Crystal & Space group & Case & Method & Remark & Result \\
\hline
Cu$_2$GaBS$_4$ & I$\bar{4}$ & Vac$_{\mathrm{Ga}}$ center & HSE06 & - & transition level above valence band (-1/-2) 1.05 eV; transition level below conduction band (-1/-2) 2.03 eV; transition level above valence band (-2/-3) 1.55 eV; transition level below conduction band (-2/-3) 1.53 eV \\
MgZn4Se5 & P3m1 & - & r²SCAN & - & volume 23 Å³ per atom \\
vertical HfSSe/WTe$_2$ heterostructure of monolayers & - & - & HSE06 with r²SCAN's spin-orbit shift & unreliable, as it has next to no gap & calculated lower sheet's gap 1.14 eV; calculated upper sheet's gap 1.41 eV \\
Pd(110)/monolayer HfS$_2$ junction & - & - & r²SCAN+rVV10 & - & unrelaxed work of separation 1.60 J/m²; spacing 1.89 Å; work function of the contact 4.85 eV; change of vacuum level on adding the sheet 0.498 eV \\
V0.75Ru0.25O2 & Pmma & random alloy & r²SCAN+U & The cell didn't keep the structure that is given, since the atoms of one kind of site moved 0.13 Å together, so its values are those of a distorted form & mean lengths of the given structures bonds (V–O) 1.94 Å; mean lengths of the given structures bonds (Ru–O) 1.97 Å \\
barium calcium silver arsenide (BaCaAg$_2$As$_2$) & P$\bar{3}$m1 & - & r²SCAN+rVV10 & - & energy above hull 18 meV/atom; cohesive energy 3.73 eV/atom; density 6.16 g/cm³ \\
La-Pt-Zn-Ga compound LaPt$_2$ZnGa & I$\bar{4}$m2 & - & r²SCAN & - & width of hyperbolic range 0.00 eV; mean interband ε2 from 800 to 2500 nm 37 \\
titanium gallium nitride (Ti$_3$Ga$_2$N$_2$) & P6$_3$/mmc & - & r²SCAN & - & density 5.74 g/cm³; energy above competing phases 42 meV/atom; cohesive energy 5.48 eV/atom; states at Fermi level 0.50 per eV per atom \\
BaMo3Te3 & P63/m & - & r²SCAN+rVV10 & - & reflectance (450 nm) 43 %; reflectance (550 nm) 41 %; reflectance (633 nm) 39 %; reflectance (650 nm) 39 % \\
ZrSiGe$_2$O$_8$ & Immm & P = 5 GPa & r²SCAN & - & lowest optical phonon at the zone centre (negative if imaginary) -159.8 cm⁻¹ \\
Sr-Ag-Au compound SrAg$_4$Au & F$\bar{4}$3m & - & r²SCAN & - & mean Bader basin volume (Sr) 17.8 Å³; mean Bader basin volume (Ag) 19.7 Å³; mean Bader basin volume (Au) 27.3 Å³ \\
Sr6CuRu2O12 & C2/m & - & r²SCAN+U & - & nearest neighbours (Ru–O) 1.88 Å; nearest neighbours (Cu–O) 2.00 Å; nearest neighbours (Sr–O) 2.41 Å \\
diamond cubic Si & Fd-3m & Zn on Si's site next to interstitial Fe & HSE06 & - & binding energy (positive if they attract) (Zn_Si(-1) + Fe_i(+1) → Zn_Si–Fe_i(0)) 1.44 eV; binding energy (positive if they attract) (Zn_Si(-2) + Fe_i(+1) → Zn_Si–Fe_i(-1)) 1.30 eV \\
PbH3BrClF & Pnma & - & r²SCAN+rVV10 & - & electron effective mass 1.63 electron masses \\
copper bismuth oxide & I4/mmm & - & r²SCAN & - & sizes of spin moments (with spin-orbit coupling, Cu) 0.49 μB \\
Cu-Ga compound Cu$_5$Ga$_3$ & Cmcm & - & r²SCAN & - & mean Bader charge (Cu) -0.12 e; mean Bader charge (Ga) 0.21 e \\
Sc$_2$PSe & R$\bar{3}$m & - & r²SCAN & - & plasma frequency 4.38 eV; rms Fermi velocity 5.99 ×10⁵ m/s; resistivity times mean free path 16.0 ×10⁻¹⁶ Ω m²; lowest plasma frequency 3.45 eV; highest plasma frequency 4.77 eV; resistivity times mean free path along best axis 13.6 ×10⁻¹⁶ Ω m² \\
LuCd$_4$O(BO$_3$)$_3$ & Cm & - & PBEsol & - & formation energy -2.1 eV per atom \\
niobium monotelluride & P$\bar{6}$m2 & - & vdW-DF-cx & - & density of states within about 0.4 eV of the Fermi level 0.696 states/eV per atom \\
gallium iridium sulfide (GaIrS) & Pmn2$_1$ & - & r²SCAN & signs depend on the cell's orientation & piezoelectric strain coefficient (d15) -2.5 pC/N; piezoelectric strain coefficient (d24) 2.0 pC/N; piezoelectric strain coefficient (d31) 0.0 pC/N; piezoelectric strain coefficient (d32) 0.9 pC/N; piezoelectric strain coefficient (d33) 1.0 pC/N \\
sodium indium gallium hydride (Na$_2$InGaH$_4$) & Amm2 & uniaxial strain ε = +2.4% along [001] & r²SCAN & doubtful: two programs disagree under PBEsol & mean electronic relative permittivity 6.227; long-wavelength refractive index (mean over directions) 2.495 \\
GdPt2Ge2 & P4/nmm & - & r²SCAN & - & largest spin moment within a sphere 7.10 μB \\
magnesium cadmium fluoride (Mg$_3$CdF$_8$) & Cmmm & - & PBEsol & - & calculated smallest direct gap 5.241 eV \\
CoSi(BO$_3$)$_2$ & R$\bar{3}$ & - & r²SCAN+U & - & mean phonon frequency (Co) 202 cm-1; mean phonon frequency (Si) 497 cm-1; mean phonon frequency (B) 915 cm-1; mean phonon frequency (O) 583 cm-1 \\